Computed values

[r2SCAN+U] Mg30CrSnO32 (No. 123): unit-cell volume = 616.3 Å³, number of formula units Z = 1
[DFT-PBEsol] Mg2MoN2I (No. 187): unit-cell volume = 91.79 Å³, number of atoms in the cell = 6
[r2SCAN+rVV10+SOC] SrCdSn (No. 186): unit-cell volume = 171.7 Å³, number of atoms in the cell = 6
[r2SCAN+rVV10] rubidium trichlorostannate (No. 14): unit-cell volume = 613.0 Å³, number of formula units Z = 4, volume per atom = 30.65 Å³
[DFT-r2SCAN] indium monoantimonide-I: unit-cell volume = 282.1 Å³, number of formula units Z = 4, volume per atom = 35.26 Å³
[SevenNet-0 (machine-learned potential)] RuCo4Cu3 (Pmmm): unit-cell volume (8 atoms) = 94.13 Å³, volume per atom = 11.77 Å³
[DFT (LDA)] MnCoSb2As2 (No. 6) (remark: doubtful): unit-cell volume = 103.9 Å³, number of formula units Z = 1, volume per atom = 17.32 Å³
[DFT-PBEsol] Fe3Co5Ni2 (Cm): unit-cell volume = 211.9 Å³, number of formula units Z = 2
[MACE-MPA-0 (machine-learned potential)] Co2RuSi (No. 225): unit-cell volume = 190.8 Å³, number of atoms in the cell = 16, volume per atom = 11.93 Å³
[GFN1-xTB (tight binding)] Ga2Al2P3Sb (No. 8): unit-cell volume (16 atoms) = 366.1 Å³
[HSE12s] RuSn2 (No. 225): unit-cell volume = 248.3 Å³, number of atoms in the cell = 12
[PET-OMat-S (machine-learned potential)] Y3IrNi2Al3 (No. 189): unit-cell volume = 168.4 Å³, number of formula units Z = 1
[DFT-PBEsol] Fe3Ir2Pt4Ni3 (No. 10): unit-cell volume (Z = 1) = 156.1 Å³
[DFT-PBEsol] Nb4Al2CN (No. 164): unit-cell volume (8 atoms) = 112.6 Å³, volume per atom = 14.07 Å³
[r2SCAN+rVV10] trifluoramine (No. 160): unit-cell volume (hexagonal axes, 12 atoms) = 170.5 Å³, volume per atom = 14.21 Å³
[SCAN] RbLiSe (No. 129): unit-cell volume (Z = 2) = 158.4 Å³, volume per atom = 26.39 Å³